Computed values

PBEsol gives TiRhP [F-43m] a formation energy of -1.01 eV atom⁻¹. r2SCAN gives a-W$_{0.45}$Ta$_{0.23}$B$_{0.32}$ (remark: a learned potential made the glass) a harmonic phonon specific heat at 100 K of 0.0980 kJ/(kg K), a harmonic phonon specific heat at 150 K of 0.125 kJ/(kg K), a harmonic phonon specific heat at 200 K of 0.142 kJ/(kg K), a harmonic phonon specific heat at 250 K of 0.155 kJ/(kg K), a harmonic phonon specific heat at 300 K of 0.164 kJ/(kg K) and a harmonic phonon specific heat at 400 K of 0.175 kJ/(kg K). SOGGA predicts that Hg5SSeTe3 [R3m] ((0001) plane strained biaxially by +1.6%) has a cell volume per atom of 31.7 Å³/atom. r2SCAN predicts that Ba$_2$Zn$_2$Sn [Cmmm] has a Sn 5p orbital occupancy per atom of 3.9 and a centre of gravity of the occupied Sn 5p states with respect to the Fermi energy of -1.30 eV. r2SCAN gives In3Ag2Co2Sb3 [P3m1] (at 8 GPa) a volume change of -8.123 %. r2SCAN predicts that NaRuP$_2$O$_7$ [C2] has a T$_{MFA}$ of 2.9 K and a Weiss temperature of 2.9 K. r2SCAN predicts that MgCu$_8$In$_3$ [P3m1] has an imaginary part of the dielectric constant due to interband transitions at 0.5 eV of 104, an imaginary part of the dielectric constant due to interband transitions at 0.75 eV of 103, an imaginary part of the dielectric constant due to interband transitions at 1 eV of 50, an imaginary part of the dielectric constant due to interband transitions at 1.25 eV of 31, an imaginary part of the dielectric constant due to interband transitions at 1.5 eV of 32 and an imaginary part of the dielectric constant due to interband transitions at 2 eV of 28. r2SCAN predicts that La6RuIr2Pd [R3] has a bulk modulus of 51 GPa. r2SCAN+U+rVV10 predicts that TlMnInI4 [P21/m] has an effective mass of electrons of 0.58 m_e. r2SCAN predicts that V4Co5Sb5 [I-4] has a shear modulus of elasticity of 74.2 GPa, an elastic modulus of 191 GPa, a Poisson ratio (ν) of 0.29, a crystallographic density D$_x$ of 7.85 g cm⁻³, a bulk modulus of 152 GPa and a universal anisotropy index A^U of 0.01. r2SCAN gives a SrPdGa$_2$(11$\bar{2}$0) slab [R$\bar{3}$m] (10.8-Å-thick slab) (remark: doubtful: it includes the strain energy of another functional's geometry) a specific surface energy of 0.93 J m⁻². r2SCAN+DMFT at 600 K gives KRu$_4$O$_8$ [I4/m] (double counting: following, bands: r2scan, kelvin: 600) a magnetic-ion character at the poorer band edge in DMFT, set to 0 if gapless or if a wide band determines the gap of 0.00 %.